Calculated properties

Compound, Space group, Theory, Result
Ga2 Ge1 Mn1 Sr1, "P4/mmm, no. 123", r²SCAN, unscreened Drude ħω_p 3.09 eV; lowest of the three principal unscreened plasma energies 2.77 eV; first (lowest) plasmon energy 13.25 eV; percentage of solar radiation absorbed by an opaque slab 49 %; luminous transmittance T_lum for a 10 nm thin film 24 %; bandwidth of hyperbolic dispersion 0.00 eV
Pd2 Sc2 Sn1, "R3̄m, no. 166", r²SCAN, unscreened Drude ħω_p 1.61 eV; lowest of the three principal unscreened plasma energies 1.01 eV; first (lowest) plasmon energy 13.13 eV; percentage of solar radiation absorbed by an opaque slab 48 %; luminous transmittance T_lum for a 10 nm thin film 25 %; bandwidth of hyperbolic dispersion 0.00 eV
Ca1 Pd1 Sn1, "Pnma, no. 62", r²SCAN, unscreened Drude ħω_p 3.89 eV; lowest of the three principal unscreened plasma energies 3.24 eV; first (lowest) plasmon energy 12.66 eV; plasmonic figure of merit −ε′/ε″ at 633 nm 0.18; percentage of solar radiation absorbed by an opaque slab 42 %; luminous transmittance T_lum for a 10 nm thin film 37 %
TiTaMnRu, F-43m, r²SCAN, unscreened Drude ħω_p 3.79 eV; first (lowest) plasmon energy 10.68 eV; percentage of solar radiation absorbed by an opaque slab 43 %; luminous transmittance T_lum for a 10 nm thin film 9 %; mean interband ε″ (800–2500 nm) 16
LaNi2Cu2, I4/mmm, r²SCAN, unscreened Drude ħω_p 4.08 eV; lowest of the three principal unscreened plasma energies 3.65 eV; first (lowest) plasmon energy 11.12 eV; percentage of solar radiation absorbed by an opaque slab 41 %; luminous transmittance T_lum for a 10 nm thin film 20 %; bandwidth of hyperbolic dispersion 0.00 eV
HfIrCu, Cmcm, r²SCAN, unscreened Drude ħω_p 4.26 eV; lowest of the three principal unscreened plasma energies 3.84 eV; first (lowest) plasmon energy 15.07 eV; plasmonic figure of merit −ε′/ε″ at 633 nm 0.12; percentage of solar radiation absorbed by an opaque slab 41 %; luminous transmittance T_lum for a 10 nm thin film 27 %
Ni1 P2 Sr1 W1, "I4̄m2, no. 119", r²SCAN, unscreened Drude ħω_p 2.66 eV; lowest of the three principal unscreened plasma energies 2.43 eV; first (lowest) plasmon energy 17.21 eV; percentage of solar radiation absorbed by an opaque slab 56 %; luminous transmittance T_lum for a 10 nm thin film 31 %; bandwidth of hyperbolic dispersion 0.00 eV
Cu1 Pd4 Zn8, "Pmm2, no. 25", r²SCAN, unscreened Drude ħω_p 6.07 eV; lowest of the three principal unscreened plasma energies 5.36 eV; first (lowest) plasmon energy 12.48 eV; plasmonic figure of merit −ε′/ε″ at 633 nm 1.1; percentage of solar radiation absorbed by an opaque slab 29 %; luminous transmittance T_lum for a 10 nm thin film 34 %
In1 Ni1 Rh1 Ti1, "I4̄m2, no. 119", r²SCAN, unscreened Drude ħω_p 2.02 eV; lowest of the three principal unscreened plasma energies 1.61 eV; first (lowest) plasmon energy 13.13 eV; percentage of solar radiation absorbed by an opaque slab 45 %; luminous transmittance T_lum for a 10 nm thin film 17 %; bandwidth of hyperbolic dispersion 0.00 eV
D022-TiGa3, I4/mmm, r²SCAN, unscreened Drude ħω_p 4.82 eV; lowest of the three principal unscreened plasma energies 4.49 eV; first (lowest) plasmon energy 15.35 eV; percentage of solar radiation absorbed by an opaque slab 46 %; luminous transmittance T_lum for a 10 nm thin film 15 %; bandwidth of hyperbolic dispersion 0.00 eV
tetragonal Sr₈Fe₈O₂₃, -, r2SCAN+U, unscreened Drude ħω_p 1.82 eV; lowest of the three principal unscreened plasma energies 1.43 eV; percentage of solar radiation absorbed by an opaque slab 72 %; luminous transmittance T_lum for a 10 nm thin film 64 %; bandwidth of hyperbolic dispersion 0.00 eV; mean interband ε″ (800–2500 nm) 7.2
Ca1 La3 Sn12, "P4/mmm, no. 123", r²SCAN, unscreened Drude ħω_p 6.15 eV; first (lowest) plasmon energy 13.39 eV; plasmonic figure of merit −ε′/ε″ at 633 nm 0.95; percentage of solar radiation absorbed by an opaque slab 24 %; luminous transmittance T_lum for a 10 nm thin film 20 %; bandwidth of hyperbolic dispersion 0.00 eV
Ag2 Ga1 Zn1, "Fm3̄m, no. 225", r²SCAN, unscreened Drude ħω_p 7.93 eV; first (lowest) plasmon energy 11.45 eV; plasmonic figure of merit −ε′/ε″ at 633 nm 0.70; percentage of solar radiation absorbed by an opaque slab 24 %; luminous transmittance T_lum for a 10 nm thin film 15 %; mean interband ε″ (800–2500 nm) 24
Mo1 Ta4 Ti1, "C2/m, no. 12", r²SCAN, unscreened Drude ħω_p 6.05 eV; lowest of the three principal unscreened plasma energies 5.27 eV; first (lowest) plasmon energy 21.37 eV; plasmonic figure of merit −ε′/ε″ at 633 nm 0.21; percentage of solar radiation absorbed by an opaque slab 36 %; luminous transmittance T_lum for a 10 nm thin film 30 %
Ca1 Mn1 Rh1 Si2, "I4̄m2, no. 119", r²SCAN, unscreened Drude ħω_p 3.66 eV; lowest of the three principal unscreened plasma energies 3.59 eV; first (lowest) plasmon energy 16.88 eV; percentage of solar radiation absorbed by an opaque slab 48 %; luminous transmittance T_lum for a 10 nm thin film 29 %; bandwidth of hyperbolic dispersion 0.00 eV
Ge2 La3 Rh1 Sn3, "P6̄2m, no. 189", r²SCAN, unscreened Drude ħω_p 3.04 eV; lowest of the three principal unscreened plasma energies 2.43 eV; first (lowest) plasmon energy 13.48 eV; percentage of solar radiation absorbed by an opaque slab 45 %; luminous transmittance T_lum for a 10 nm thin film 23 %; bandwidth of hyperbolic dispersion 0.00 eV